crystal  space group  theory  result
cubic tungsten phosphide  Fm-3m, #225  PW91  cell volume 123.1 Å³; number of atoms in the cell 8
Th3O4NF  Imm2  hybrid DFT (HSE06)  unit-cell volume (Z = 2) 266.2 Å³